Calculated properties

We ran r2SCAN+rVV10 on Ge1 Te1 [R-3m] and found that its single-crystal elastic constant C11 is 102 GPa, its single-crystal elastic constant C12 is 18.9 GPa, its single-crystal elastic constant C13 is 11.5 GPa, its single-crystal elastic constant C33 is 24.0 GPa, its single-crystal elastic constant C44 is 11.1 GPa and its single-crystal elastic constant C14 is 5.5 GPa. We ran r2SCAN on In1 Ir1 Sc1 [P-62m] and found that its single-crystal elastic constant C11 is 217 GPa, its single-crystal elastic constant C12 is 140 GPa, its single-crystal elastic constant C13 is 93.6 GPa, its single-crystal elastic constant C33 is 159 GPa and its single-crystal elastic constant C44 is 56.9 GPa. When Ca1 In2 Ir1 [Pnma] is calculated with r2SCAN, the single-crystal elastic constant C44 is 43.7 GPa, the single-crystal elastic constant C55 is 34.1 GPa and the single-crystal elastic constant C66 is 55.5 GPa. We ran r2SCAN+U on orthorhombic Cr2Mo3O12 and found that its single-crystal elastic constant C44 is 48.0 GPa, its single-crystal elastic constant C55 is 27.3 GPa and its single-crystal elastic constant C66 is 21.5 GPa. We ran r2SCAN on Pd1 Zn4 Zr1 [P6/mmm] and found that its single-crystal elastic constant C11 is 225 GPa, its single-crystal elastic constant C12 is 81.2 GPa, its single-crystal elastic constant C13 is 82.7 GPa, its single-crystal elastic constant C33 is 190 GPa and its single-crystal elastic constant C44 is 42.0 GPa. We ran r2SCAN+rVV10 on I5 In1 Sn2 [I4/mcm] and found that its single-crystal elastic constant C11 is 28.0 GPa, its single-crystal elastic constant C12 is 14.1 GPa, its single-crystal elastic constant C13 is 9.0 GPa, its single-crystal elastic constant C33 is 27.5 GPa, its single-crystal elastic constant C44 is 8.3 GPa and its single-crystal elastic constant C66 is 16.6 GPa. When Mg2Mn3VS8 [C2/m] is calculated with r2SCAN, the single-crystal elastic constant C44 is 17.9 GPa, the single-crystal elastic constant C55 is 25.1 GPa, the single-crystal elastic constant C66 is 29.9 GPa, the single-crystal elastic constant C15 is -10.2 GPa, the single-crystal elastic constant C25 is 11.0 GPa and the single-crystal elastic constant C35 is -3.4 GPa. We ran r2SCAN+rVV10 on Ag3 Ga3 Se8 Si1 [P-4] and found that its single-crystal elastic constant C16 is 0.6 GPa.